First-principles data

- kesterite Cu2ZnSnSe4 (space group I-4): r2SCAN+rVV10 unit cell volume (16 atoms) 364.3 Å³
- Ti2Al (space group Cmcm): DFT (PBEsol) unit cell volume 193.1 Å³, number of formula units Z 4
- NBrCl (space group P-1): vdW-DF-cx unit cell volume 145.0 Å³, number of atoms in the cell 6
- Ti15IrS32 (space group R3m): DFT (r2SCAN) unit cell volume (hexagonal axes) 2808 Å³, number of formula units Z 3
- cubic perovskite CsCaF3 (space group Pm-3m): DFT (PBEsol) unit cell volume 90.59 Å³, number of atoms in the cell 5
- MnAu2Sn6 (space group Immm): DFT (PBEsol) unit cell volume 423.2 Å³, number of formula units Z 2, volume per atom 23.51 Å³
- γ-Si3N4 (space group Fd-3m): DFT (PBE) unit cell volume 472.7 Å³, number of formula units Z 8, volume per atom 8.441 Å³
- Re2WTiTe8 (space group Pm): PBE+D3(BJ) unit cell volume (Z = 1) 289.5 Å³
- stannite Cu2ZnGeSe4 (space group I-42m): DFT (r2SCAN) unit cell volume (Z = 2) 348.6 Å³
- HfZrTi2C2N2 (space group C2/m): DFT (PBEsol) unit cell volume 348.6 Å³, number of atoms in the cell 32, volume per atom 10.89 Å³
- Ge3Sn2Pb3 (space group Fmm2): SevenNet-l3i5 (machine-learned potential) unit cell volume 1098 Å³, number of formula units Z 4, volume per atom 34.32 Å³
- HfTiMnRu (space group F-43m): MACE-MPA-0 (machine-learned potential) unit cell volume 245.4 Å³, number of atoms in the cell 16
- BaGaF5 (space group P212121): DFT (r2SCAN) unit cell volume (28 atoms) 390.0 Å³, volume per atom 13.93 Å³
- BaFe2PbO6 (space group P4/mmm): DFT (PBE) unit cell volume 121.9 Å³, number of atoms in the cell 10, volume per atom 12.19 Å³
- β-CdP2 (space group P43212): r2SCANh unit cell volume 558.5 Å³, number of formula units Z 8
- BaGd2S4 (space group Pnma): DFT (r2SCAN) unit cell volume (28 atoms) 739.2 Å³
- WMoGe (space group I-4m2): SevenNet-l3i5 (machine-learned potential) unit cell volume (Z = 4) 204.5 Å³
- Mn2FeIr2CoAl2 (space group P-4m2): DFT (r2SCAN) unit cell volume 105.3 Å³, number of atoms in the cell 8
- half-Heusler ErNiBi: DFT (PBEsol) unit cell volume (Z = 4) 260.6 Å³
- YSc2InN4 (space group P2/m): MACE-MPA-0 (machine-learned potential) unit cell volume (Z = 1) 101.0 Å³
- B19 TiPt (space group Pmma): DFT (PBE) unit cell volume (4 atoms) 62.75 Å³, volume per atom 15.69 Å³
- SrPd (space group Pm-3m): DFT (PBE) unit cell volume (2 atoms) 52.22 Å³
- CrZr3N4 (space group R-3m): MACE-MPA-0 (machine-learned potential) unit cell volume (hexagonal axes, Z = 3) 270.9 Å³, volume per atom 11.29 Å³
- GdMgAu2 (space group Fm-3m): r2SCAN+rVV10 unit cell volume (16 atoms) 330.2 Å³